Computed values

1. K2ZnGeF6 [R-3]: r²SCAN electron mass (in the ab plane) 0.67 m_e, electron mass (along c) 0.98 m_e
2. double perovskite Ca2ScOsO6: r²SCAN electron mass (along b) 0.56 m_e, electron mass (along a) 0.81 m_e
3. CsKBeBr4 [P21/m]: r2SCAN+rVV10 electron mass (at 16° from [101]) 0.34 m_e, electron mass (at 7° from [10−1]) 0.35 m_e, electron mass (along b) 0.36 m_e
4. cesium yttrium chromium oxide (CsYCr2O8) [P-3m1]: r²SCAN electron mass (in the ab plane) 1.6 m_e, electron mass (along c) 4.3 m_e
5. Cs4RbCuSb2 [R-3m]: r2SCAN+rVV10 electron mass (in the ab plane) 0.25 m_e, electron mass (along c) 0.22 m_e
6. C16H10N4 [P-1]: r2SCAN+rVV10 electron mass (at 12° from [11−1]) 0.74 m_e, electron mass (at 19° from a) 2.2 m_e, electron mass (at 3° from [011]) 11 m_e
7. gold aluminum sulfide (AuAlS2) [Ibam]: r2SCAN+rVV10 electron mass (along c) 0.27 m_e, electron mass (along a) 0.36 m_e, electron mass (along b) 0.97 m_e
8. Ba2GeBi2 [P21/c]: r2SCAN+rVV10 electron mass (at 7° from c) 0.22 m_e, electron mass (at 7° from the normal to the bc plane) 0.80 m_e, electron mass (along b) 1.1 m_e
9. C18H12Dy2O14 [P-1]: r2SCAN+rVV10 electron mass (at 27° from the normal to the bc plane) 2.5 m_e, electron mass (at 13° from [101]) 3.5 m_e, electron mass (at 17° from the normal to the ac plane) 7.5 m_e
10. C14H10CuN2O8 [P-1]: r2SCAN+rVV10 electron mass (along a) 2.5 m_e
11. G-type Pr2Si2O7: r²SCAN electron mass (at 17° from c) 0.83 m_e, electron mass (at 17° from the normal to the bc plane) 1.1 m_e, electron mass (along b) 1.3 m_e
12. RbLuP2S6 [P-1]: r²SCAN electron mass (at 7° from [011]) 0.87 m_e, electron mass (at 28° from a) 2.3 m_e, electron mass (at 9° from [1−11]) 3.0 m_e
13. Tl5NpS5 [P-1]: r2SCAN+rVV10 electron mass (at 20° from [01−1]) 2.0 m_e, electron mass (at 10° from [1−1−1]) 3.6 m_e, electron mass (at 17° from a) 5.1 m_e
14. manganese iron chloride (MnFeCl4) [C2/m]: r2SCAN+U+rVV10 electron mass (along b) 0.90 m_e, electron mass (along a) 7.4 m_e
15. Cs2CO3 [P63/mmc]: r²SCAN electron mass (in the ab plane) 0.63 m_e, electron mass (along c) 0.39 m_e
16. HgGeF6 [R-3]: r²SCAN electron mass (in the ab plane) 0.60 m_e, electron mass (along c) 0.54 m_e
17. NaB3SeO7 [P21/c]: r²SCAN electron mass (at 9° from [101]) 6.1 m_e, electron mass (at 26° from [10−1]) 12 m_e
18. cerium chromium titanium oxide (CeCrTiO6) [P42nm]: r2SCAN+U electron mass (in the ab plane) 3.9 m_e, electron mass (along c) 42 m_e
19. lanthanum indium molybdenum oxide (LaInMo2O8) [P-3m1]: r2SCAN+U electron mass (in the ab plane) 1.2 m_e, electron mass (along c) 10 m_e
20. HgZnSe2 [Pnma]: r2SCAN+rVV10 electron mass (along b) 0.11 m_e, electron mass (along a) 0.19 m_e, electron mass (along c) 0.25 m_e
21. K8As2Se [Immm]: r2SCAN+rVV10 electron mass (along a) 0.21 m_e, electron mass (along c) 0.22 m_e, electron mass (along b) 0.23 m_e
22. sodium copper tin selenide (Na3CuSnSe4) [P21/c]: r2SCAN+rVV10 electron mass (at 11° from a) 0.25 m_e, electron mass (along b) 0.26 m_e, electron mass (at 11° from the normal to the ab plane) 0.29 m_e
23. C18H16N2 [P-1]: r2SCAN+rVV10 electron mass (at 21° from [10−1]) 1.5 m_e, electron mass (at 30° from [101]) 3.2 m_e, electron mass (at 13° from b) 9.3 m_e
24. SiSeBr [P2/m]: r2SCAN+rVV10 electron mass (at 8° from a) 0.36 m_e, electron mass (along b) 0.43 m_e, electron mass (at 8° from the normal to the ab plane) 0.56 m_e
25. cesium sodium lithium phosphide (CsNaLiP) [R3m]: r2SCAN+rVV10 electron mass (in the ab plane) 0.23 m_e, electron mass (along c) 0.21 m_e
26. YS2Br2 [P-1]: r2SCAN+rVV10 electron mass (along a) 3.7 m_e, electron mass (at 3° from c) 12 m_e
27. C10H10BrClN2OS [P-1]: r2SCAN+rVV10 electron mass (at 27° from a) 1.2 m_e, electron mass (at 11° from [1−10]) 4.0 m_e, electron mass (at 12° from the normal to the ab plane) 5.2 m_e
28. InSbS [C2/m]: r2SCAN+rVV10 electron mass (at 5° from the normal to the ab plane) 0.18 m_e, electron mass (along b) 0.20 m_e, electron mass (at 5° from a) 0.29 m_e
29. BaAc2ZnO5 [I4/mcm]: r²SCAN electron mass (in the ab plane) 0.63 m_e, electron mass (along c) 2.2 m_e
30. Rb2HI [R-3m]: r2SCAN+rVV10 electron mass (in the ab plane) 0.61 m_e, electron mass (along c) 0.36 m_e
31. rubidium barium oxide (Rb14Ba2O9) [P-3]: r2SCAN+rVV10 electron mass (in the ab plane) 0.42 m_e, electron mass (along c) 0.43 m_e
32. mercury aluminum chloride (HgAlCl4) [P-1]: r2SCAN+rVV10 electron mass (at 3° from [111]) 0.84 m_e, electron mass (at 31° from [01−1]) 2.7 m_e, electron mass (at 17° from a) 7.4 m_e